First-principles data

La5CuZn4 (space group P4/mmm, tetragonal)
functional: DFT-r2SCAN
energy above hull: 11 meV/atom
cohesive energy: 3.23 eV/atom
states at Fermi level: 0.94 per eV per atom
unenhanced Sommerfeld coefficient: 22.1 mJ/(mol K²)
density: 6.51 g/cm³

Ca4RhSn8 (space group Pmm2, orthorhombic)
functional: DFT-r2SCAN
energy above hull: 104 meV/atom
cohesive energy: 3.56 eV/atom
states at Fermi level: 0.50 per eV per atom
unenhanced Sommerfeld coefficient: 15.3 mJ/(mol K²)
density: 5.81 g/cm³
formation energy with spin-orbit coupling: -0.490 eV/atom